Computed values

* Gd3RuO7 (Cmc21): DFT (r2SCAN) shear modulus 74 GPa, Young's modulus 188 GPa
* Sc2BiSe (R3m): PET-MAD-S 1.6 (machine-learned potential) volume 23.5 Å³/atom
* Ga₂MgGeN₄ (I4̄2m), antisite Ga on the Mg sublattice, at the defect's most favorable μ limit: r2SCAN with HSE06 band edges formation energy with Fermi level in mid gap -0.04 eV
* Rh₂MgP (Cmcm): r2SCAN, Reuss's bound at 300 K Reuss bulk modulus at 300 K by r2SCAN 124.7 GPa
* VMoGaC (P63mc): DFT (r2SCAN) quadrupole coupling size (Mo) 0.842 MHz, highest NQR line (Mo) 0.253 MHz, field gradient Vzz (Ga) -12.6 ×10²¹ V/m², field gradient's asymmetry (Ga) 0.00, quadrupole coupling size (Ga) 52.2 MHz, highest NQR line (Ga) 26.1 MHz
* antifluorite Mg₂Ge (Fm3̄m), electrons in the conduction band: r2SCAN+SOC (remark: The undoped crystal's own electrons and holes change the coefficient by 10 μV/K or more up to 10¹⁹ per cm³ at 600 K and up to 10¹⁹ at 900 K, and the second set's often at heavier doping and lower temperature too. Those values hang on the gap, and on giving electrons and holes the same relaxation time. r2SCAN usually makes a gap too narrow. HSE06 gives these bands a gap of 0.44 eV) highest power factor over relaxation time (with a coefficient of at least 100 microvolt per K, 300 K) 6.9 ×10¹⁰ W/(m K² s), highest power factor over relaxation time (with a coefficient of at least 100 microvolt per K, 600 K) 23 ×10¹⁰ W/(m K² s), highest power factor over relaxation time (with a coefficient of at least 100 microvolt per K, 900 K) 61 ×10¹⁰ W/(m K² s)
* tolbachite (CuCl₂): rev-vdW-DF2 energy of formation -0.66 eV/atom; vs observed: formation enthalpy -220.1 kJ/mol, or -0.7604 eV/atom (298 K)
* KRbSiSeS₂ (C2/m): r2SCAN+rVV10 energy above hull 0.0 meV/atom, cohesive energy 3.83 eV/atom, density 2.84 g/cm³
* NbCa₂N₃ (Cmce): r2SCAN shifted to the HSE06 gap onset of direct absorption at 1 per μm 2.83 eV, computed onset above band gap 0.02 eV, onset of direct absorption at 10 per μm 3.69 eV, direct absorption at 589 nm 0.00 per μm, efficiency of an ideal solar cell 0.5 μm thick by direct absorption 6.5 %
* RhAs₂ (P2₁/c): DFT (r2SCAN) volume 17.5 Å³/atom
* InZnAgTe₂Se (P1): r2SCAN+D4+SOC hole mass (harmonic mean over directions) 0.146 m_e
* Mo₅VCu₆AgO₂₄ (P1): DFT (r2SCAN) computed least direct gap 0.67 eV
* orthorhombic perovskite PuSrO₃: r2SCAN+U energy of formation -3.38 eV/atom
* HoAl3(BO3)4 (R32), Ho vacancy: DD-RSH-CAM (remark: 4f levels left out) transition level above valence band (-2/-3) 3.50 eV, transition level below conduction band (-2/-3) 6.23 eV
* ZnTe, interstitial H atom: hybrid DFT (HSE06) metastable transition level above valence band (+1/0) 1.60 eV, metastable transition level below conduction band (+1/0) 0.64 eV, metastable transition level above valence band (0/-1) 0.68 eV, metastable transition level below conduction band (0/-1) 1.55 eV
* LaRh2Zn3 (P6/mmm): DFT (r2SCAN) resistivity times mean free path along worst axis 17.1 ×10⁻¹⁶ Ω m²
* Y2O2(CO3) (Cmcm): DFT (r2SCAN) volume 12.1 Å³/atom
* α-SnO (P4/nmm): r2SCAN+rVV10 density 6.52 g/cm³, energy above competing phases 39 meV/atom, cohesive energy 4.58 eV/atom; vs observed: density 6.3 g/cm³, cohesive energy 833 kJ/mol, or 4.32 eV per atom (heats of formation)
* Mn₂LiK₃Cl₉ (P3̄m1): r2SCAN+U mean Bader basin volume (K) 22.2 Å³, mean Bader basin volume (Li) 3.6 Å³, mean Bader basin volume (Mn) 10.1 Å³, mean Bader basin volume (Cl) 30.3 Å³
* SnZnAsP (Cc): HSE06+SOC undoped Seebeck coefficient with scattering by density of states (600 K) -953 μV/K, undoped Seebeck coefficient with scattering by density of states (900 K) -632 μV/K
* Sn₃PdIr₂Sc₃ (P6̄2m): DFT (r2SCAN) interband ε2 (0.5 eV) 43, interband ε2 (0.75 eV) 18, interband ε2 (1 eV) 12, interband ε2 (1.25 eV) 28, interband ε2 (1.5 eV) 24, interband ε2 (2 eV) 17
* TaV5Nb (P-1): hybrid DFT (HSE06) density of states within about 0.4 eV of the Fermi level 1.151 states/eV per atom
* NiAgF₃ (Cmcm), (001) face, half a layer of AgF termination above F: r2SCAN+U outer atoms move out from slab middle (Ag) -0.26 Å, outer atoms move out from slab middle (F) -0.04 Å
* MoTiP₂ (P3̄m1): DFT (r2SCAN) interband ε2 (0.5 eV) 53, interband ε2 (0.75 eV) 35, interband ε2 (1 eV) 35, interband ε2 (1.25 eV) 33, interband ε2 (1.5 eV) 35, interband ε2 (2 eV) 22
* GaPtTi (P6₃/mmc), (112̄0) face, 4.4 Å thick film: DFT-PBEsol density of states within about 0.2 eV of the Fermi level 0.979 states/eV per atom
* In₂MgS₄ (Fd3̄m), In vacancy defect: hybrid DFT (HSE06) (remark: further charges may be stable) transition level above valence band (+3/+1) 0.71 eV, transition level below conduction band (+3/+1) 2.04 eV, transition level above valence band (+1/-1) 1.46 eV, transition level below conduction band (+1/-1) 1.29 eV, transition level above valence band (-1/-3) 1.80 eV, transition level below conduction band (-1/-3) 0.95 eV
* ZnLi₂GeSe₂S₂ (Pmn2₁), (010) face, against: water: r2SCAN+rVV10 surface semilocal ionisation energy 5.89 eV, surface semilocal electron affinity 3.46 eV
* Sc₈As₄S₃ (C2/m), (110) face, 3 Sc (out of 4 Sc) termination above As₂S₂ and, on the other side, Sc (out of 4 Sc) termination above As₂S: DFT (r2SCAN) mean surface energy 1.44 J/m², mean tensile surface stress averaged over directions -0.5 N/m
* CaPbSe2 (R-3m): DFT (r2SCAN) volume 28.1 Å³/atom
* Sr2CuF6 (Cmce), (110) surface, ending in half a plane of F over Sr, from the bulk band edges: hybrid DFT (HSE06) surface electron affinity 2.28 eV
* PdZr₅Sb₃ (P6₃/mcm), NSP calculation: DFT (r2SCAN) volume 21.2 Å³/atom
* RhNiSc₂ (Fm3̄m): DFT (r2SCAN) wavelength (dip in reflectance) 520 nm, reflectance (dip in reflectance) 29 %